crystal & symmetry & method & remark & result \\
\hline
Ni₃Al co-doped with Fe (7 of 15 Ni sites) and Sn (2 of 5 Al sites) & - & r²SCAN & it fails the test of stability & reaction volume change ΔV/V0 (elements → compound) -8.92 %; heat of formation -0.1754 eV/atom; energy above competing phases 0.1150 eV/atom \\
Mg₃Cu₂Ga₄ & C2/m & r²SCAN & - & E_hull 50 meV/atom; atomisation energy per atom 2.85 eV per atom; total density of states (TDOS) at EF 0.28 per eV per atom; Sommerfeld constant without mass enhancement 6.03 mJ/(mol K²); density 5.26 g cm⁻³ \\